Computed values

Q: What does DFT-r2SCAN give for Ti4Co (I4/m, No. 87)?
A: The conventional cell volume is 153.1 Å³ and the number of formula units Z is 2.

Q: What does MACE-MPA-0 (machine-learned potential) give for HfZr2NbN4 (P-6m2)?
A: The conventional cell volume (8 atoms) is 93.14 Å³.

Task: estimate the DFT-r2SCAN result for ScZrIn (P63/mmc, No. 194).
Answer: conventional cell volume 135.3 Å³, number of formula units Z 2 and volume per atom 22.55 Å³

Q: What does r²SCAN+rVV10 give for InTaF8 (R-3m, No. 166)?
A: The conventional cell volume (hexagonal axes, Z = 3) is 376.5 Å³.

Task: estimate the DFT-r2SCAN result for Zr4Co2In4Ga (P2/m, No. 10).
Answer: conventional cell volume 216.4 Å³ and number of atoms in the cell 11

Q: What does DFT-HSE06 give for LiRhTe2 (R-3m, No. 166)?
A: The conventional cell volume (hexagonal axes, 12 atoms) is 273.1 Å³.

Task: estimate the r²SCAN+rVV10 result for ThNI (R-3m).
Answer: conventional cell volume (hexagonal axes) 473.0 Å³ and number of formula units Z 6

Task: estimate the DFT-r2SCAN result for Y3ScO (Pm-3m, No. 221).
Answer: conventional cell volume (5 atoms) 117.4 Å³

Q: What does MACE-MPA-0 (machine-learned potential) give for Cu5CoPd3Pt (Pmm2, No. 25)?
A: The conventional cell volume is 134.2 Å³, the number of atoms in the cell is 10 and the volume per atom is 13.42 Å³.

Q: What does DFT-PBE give for PtCdIn (R-3m, No. 166)?
A: The conventional cell volume (hexagonal axes) is 405.2 Å³ and the number of formula units Z is 6.

Task: estimate the MACE-MPA-0 (machine-learned potential) result for ordered Mg0.5Zn0.5O (P3m1, No. 156).
Answer: conventional cell volume (8 atoms) 98.19 Å³

Task: estimate the DFT-PBE result for Rh4V4Si6Ge (I4/mmm, No. 139).
Answer: conventional cell volume (Z = 4) 829.8 Å³ and volume per atom 13.83 Å³

Task: estimate the PET-OMAD-S (machine-learned potential) result for GaTaO4 (I41md).
Answer: conventional cell volume 260.9 Å³ and number of formula units Z 4

Q: What does DFT-r2SCAN give for Na2LiCa6N3Se3 (C2/m, No. 12)?
A: The conventional cell volume (Z = 2) is 596.6 Å³.

Q: What does DFT-r2SCAN give for Sr2Pd3Ga5 (Ibam)?
A: The conventional cell volume is 796.0 Å³ and the number of atoms in the cell is 40.

Task: estimate the DFT-PBEsol result for La4Ni2Zn2BC (I4/mmm, No. 139).
Answer: conventional cell volume 419.5 Å³ and number of atoms in the cell 20

Q: What does r²SCAN+rVV10 give for CoGa2Se3 (P3m1)?
A: The conventional cell volume is 138.8 Å³, the number of formula units Z is 1 and the volume per atom is 23.14 Å³.

Q: What does r²SCAN+U give for RbLi2FeO3 (Cmcm, No. 63)?
A: The conventional cell volume (Z = 4) is 354.2 Å³ and the volume per atom is 12.65 Å³.

Task: estimate the PET-MAD-S 1.6 (machine-learned potential) result for LaRu2P2 (I4/mmm, No. 139).
Answer: conventional cell volume (Z = 2) 180.9 Å³

Q: What does DFT-r2SCAN give for Gd5Y3O12 (I212121, No. 24)?
A: The conventional cell volume (Z = 4) is 1235 Å³.

Task: estimate the DFT-r2SCAN result for LiPd2CuH (P4/mmm, No. 123).
Answer: conventional cell volume 114.1 Å³ and number of atoms in the cell 10

Q: What does DFT-r2SCAN give for simple cubic Sn?
A: The conventional cell volume is 28.60 Å³ and the number of atoms in the cell is 1.

Task: estimate the DFT-r2SCAN result for Cu3Ag3Sn2Sb2 (Pm, No. 6).
Answer: conventional cell volume 195.4 Å³ and number of atoms in the cell 10

Q: What does DFT-r2SCAN give for Pb2TiO3(CO3) (R-3, No. 148)?
A: The conventional cell volume (hexagonal axes, 60 atoms) is 916.8 Å³ and the volume per atom is 15.28 Å³.

Task: estimate the DFT-r2SCAN result for Fe8RhS8 (Fmmm, No. 69).
Answer: conventional cell volume (68 atoms) 1123 Å³

Task: estimate the r²SCAN+rVV10 result for KSr3Cd2Ga3Ge18 (R3, No. 146).
Answer: conventional cell volume (hexagonal axes, Z = 6) 3778 Å³

Task: estimate the DFT-PBEsol result for zircon-type TiSiO4.
Answer: conventional cell volume (Z = 4) 232.6 Å³ and volume per atom 9.693 Å³

Q: What does r²SCAN+rVV10 give for Ni2RuAl4 (R3m, No. 160)?
A: The conventional cell volume (hexagonal axes, 21 atoms) is 280.7 Å³.

Task: estimate the PET-MAD-S 1.6 (machine-learned potential) result for TiO2 (P6222, No. 180).
Answer: conventional cell volume 177.7 Å³, number of atoms in the cell 9 and volume per atom 19.75 Å³

Q: What does DFT-r2SCAN give for TlAs2O6 (P-31m)?
A: The conventional cell volume is 110.7 Å³ and the number of formula units Z is 1.

Task: estimate the r²SCAN+rVV10 result for Rb3OsCl8 (P63mc, No. 186).
Answer: conventional cell volume 689.0 Å³ and number of atoms in the cell 24

Task: estimate the vdW-DF3-opt1 result for Ba2Sr4Se3Te3 (C2/m, No. 12).
Answer: conventional cell volume (Z = 2) 837.4 Å³ and volume per atom 34.89 Å³